HSE06+SOC run on SnGa4Sb2Te (space group I-42m), electrons finished: Seebeck coefficient at 600 K (doping 1e+18 per cm³) = -361 μV/K, Seebeck coefficient at 600 K (doping 1e+19 per cm³) = -240 μV/K, Seebeck coefficient at 600 K (doping 1e+20 per cm³) = -140 μV/K
GAM run on CsRhF6 (space group R-3) finished: volume = 18.4 Å³ per atom
DFT (r2SCAN) run on Sn2InBiO8 (space group Immm) finished: density = 7.49 g/cm³, energy above competing phases = 34 meV/atom, cohesive energy = 4.40 eV/atom
r²SCAN+rVV10 run on rhombohedral WS2 finished: mean Bader basin volume (W) = 12.7 Å³, mean Bader basin volume (S) = 20.8 Å³
r²SCAN+rVV10 with HSE06 band edges run on rock-salt PbSe (space group Fm-3m), O_Se center, in the growth that favours it most finished: formation energy with Fermi level in mid gap = 0.75 eV
r²SCAN+SOC run on InGeTe3 (space group R-3) finished: r2SCAN gap with the coupling = 0.74 eV
HSE06+SOC run on NaCuSe (space group P4/nmm), holes finished: highest power factor over relaxation time (with a coefficient of at least 100 microvolt per K, 300 K) = 13 ×10¹⁰ W/(m K² s)
r²SCAN+rVV10 run on VO12S3 (space group P-1) finished: volume = 12.6 Å³ per atom